Computed values

r²SCAN run on AlBCaO4 in Pnma, No. 62 finished: total magnetic moment per atom = 0.00 Bohr magnetons per atom
r2SCAN+rVV10 run on HO2Sc in Cmc21, No. 36 finished: lowest optical phonon frequency ω_opt(Γ) = 178 1/cm, frequency of the highest optical mode at the Γ point (LO–TO splitting included) = 3377 1/cm
GGA-PBE run on BFeRe in Pnma, No. 62 finished: K0 = 353 GPa
GGA-PBEsol run on Hf2N2TaW in P4mm, No. 99 (remark: without LO-TO splitting) finished: highest optical phonon frequency at Γ = 529 1/cm
HSEsol run on AlKTe2 in I-4m2, No. 119 finished: computed smallest direct gap = 2.30 eV, density = 4.15 g cm⁻³
r2SCAN+U with independent particles and HSE06's gap run on Cr3Li5O8 in P1, No. 1, gap: HSE06, wavelength: 589, thickness: 500 finished: ion-clamped dielectric constant within the independent-particle approximation (IPA) = 5.84
r²SCAN run on Al4Li2O7 in C2/m, No. 12 finished: density = 3.64 g cm⁻³, ΔE vs. competing phases = 92 meV atom⁻¹, cohesive energy (E_coh) = 5.90 eV per atom
r²SCAN run on O7P2Re in R-3, No. 148 finished: degree of spin polarisation of a current flowing in the best direction = 0.0 %, maximal altermagnetic spin-splitting energy = 0.00 eV, average AM spin splitting = 0.000 eV
GGA-PBEsol run on CuWAl6 in P4/mmm finished: density = 5.720 g cm⁻³, nearest-neighbor distance averaged over all atoms = 2.711 Å, lattice parameter a = 3.834 Å, c lattice constant = 8.082 Å, mean distance between the copper site and the 12 closest atoms = 2.751 Å
r2SCAN+U run on rhombohedral F3Fe finished: density = 3.65 g cm⁻³, ΔE vs. competing phases = -275 meV atom⁻¹ [expt.: density = 3.52 g/cm³ (D0_12)]
HSE run on GeO3Ra in C2/c, No. 15 finished: computed smallest direct gap = 5.15 eV
GGA-PBEsol run on IrNiRu2 in P-6m2, No. 187 (remark: without LO-TO splitting) finished: highest optical phonon frequency at Γ = 264 1/cm